Calculated properties

fluorite-type Al<sub>2</sub>Cu
functional: PBEsol
unit-cell volume (12 atoms): 188.1 Å³

Mn<sub>2</sub>NbS<sub>4</sub> (space group C2/m, monoclinic)
functional: SevenNet-0 (machine-learned potential)
unit-cell volume (Z = 2): 221.5 Å³

NbAs (space group I41md)
functional: r²SCAN
unit-cell volume (Z = 4): 140.7 Å³

Co2FeSi (space group Fm-3m)
functional: PBE
unit-cell volume: 178.9 Å³
number of formula units Z: 4

V2NiPt2Pd (space group Pmm2)
functional: SevenNet-0 (machine-learned potential)
remark: doubtful: it relaxed to a cell whose proportions differ from the given one's by over 8%
unit-cell volume (6 atoms): 82.63 Å³

La<sub>2</sub>AgSi<sub>3</sub> (space group P-6m2, hexagonal)
functional: optB88-vdW
unit-cell volume: 139.1 Å³
number of formula units Z: 1

B2 NiAl
functional: PBEsol
unit-cell volume: 23.46 Å³
number of formula units Z: 1

Li<sub>2</sub>Po (space group Fm-3m, cubic)
functional: PET-MAD-S 1.6 (machine-learned potential)
unit-cell volume: 302.1 Å³
number of formula units Z: 4

NaGe<sub>10</sub>MoTe<sub>8</sub>Se<sub>4</sub> (space group P3m1, trigonal)
functional: r2SCAN+rVV10
unit-cell volume: 614.9 Å³
number of atoms in the cell: 24
volume per atom: 25.62 Å³

Sc5PtIn4 (space group P4/mmm)
functional: r2SCAN+SOC
unit-cell volume: 214.3 Å³
number of atoms in the cell: 10

Cu<sub>11</sub>Hg<sub>6</sub>ZnSn<sub>5</sub>BTe<sub>24</sub> (space group P1, triclinic)
functional: r²SCAN
unit-cell volume: 1420 Å³
number of atoms in the cell: 48
volume per atom: 29.58 Å³

SbAs<sub>3</sub>O<sub>6</sub> (space group P2<sub>1</sub>, monoclinic)
functional: r2SCAN+rVV10
unit-cell volume (Z = 2): 314.0 Å³
volume per atom: 15.70 Å³

ZrSn<sub>2</sub>Se<sub>6</sub> (space group P-3m1, trigonal)
functional: r2SCAN+D3(BJ)
unit-cell volume (Z = 1): 234.3 Å³
volume per atom: 26.03 Å³

Hf<sub>5</sub>Ge<sub>3</sub> (space group P6<sub>3</sub>/mcm, hexagonal)
functional: r²SCAN
unit-cell volume (Z = 2): 302.4 Å³

LuPb (space group Cmcm, orthorhombic)
functional: PBEsol
unit-cell volume: 213.4 Å³
number of atoms in the cell: 8

monoclinic ZrO<sub>2</sub> (space group P2<sub>1</sub>/c, monoclinic)
functional: PBEsol
unit-cell volume (Z = 4): 139.8 Å³
volume per atom: 11.65 Å³

CaCdF<sub>4</sub> (space group C2/m, monoclinic)
functional: PBEsol
unit-cell volume (Z = 4): 316.5 Å³
volume per atom: 13.19 Å³

Tl<sub>2</sub>TeI<sub>6</sub> (space group P2<sub>1</sub>/c, monoclinic)
functional: HSE06
unit-cell volume: 758.7 Å³
number of atoms in the cell: 18

IrPS (space group P213)
functional: HSE06
unit-cell volume: 179.2 Å³
number of formula units Z: 4

GaAlO<sub>3</sub> (space group R3m, rhombohedral)
functional: PBEsol
unit-cell volume (hexagonal axes): 143.8 Å³
number of atoms in the cell: 15

Cu<sub>4</sub>Fe<sub>2</sub>SiGeS<sub>8</sub> (space group Pm, monoclinic)
functional: HISS
unit-cell volume (16 atoms): 298.6 Å³

SnGeAs<sub>2</sub> (space group I-42d, tetragonal)
functional: PBEsol
unit-cell volume: 383.1 Å³
number of formula units Z: 4

MgCN<sub>2</sub> (space group I-42d, tetragonal)
functional: optB88-vdW
unit-cell volume (32 atoms): 442.9 Å³

Cu4Mg4NiO9 (space group C2/m)
functional: HSE06
unit-cell volume: 346.0 Å³
number of formula units Z: 2

TiSiO<sub>4</sub> (space group I4<sub>1</sub>md, tetragonal)
functional: r²SCAN
unit-cell volume: 217.9 Å³
number of atoms in the cell: 24
volume per atom: 9.078 Å³

CaAgAuSi<sub>2</sub> (space group I-4m2, tetragonal)
functional: r²SCAN
unit-cell volume (10 atoms): 188.8 Å³
volume per atom: 18.88 Å³

CdAt<sub>3</sub> (space group C2, monoclinic)
functional: TM
unit-cell volume (Z = 4): 684.4 Å³

Sn2AsTeSe3 (space group C2)
functional: r²SCAN
unit-cell volume: 806.1 Å³
number of atoms in the cell: 28

rhombohedral GeSe (space group R3m)
functional: r²SCAN
remark: doubtful: it relaxed to a cell whose proportions differ from the given one's by over 8%
unit-cell volume (hexagonal axes, Z = 3): 142.2 Å³

wurtzite GaSb
functional: PBE
unit-cell volume (Z = 2): 119.7 Å³
volume per atom: 29.92 Å³

CsTiF4 (space group P4/mmm)
functional: HSE06
unit-cell volume (Z = 1): 108.2 Å³

ScPdSi (space group Pnma, orthorhombic)
functional: r2SCAN+SOC
unit-cell volume: 198.4 Å³
number of atoms in the cell: 12
volume per atom: 16.53 Å³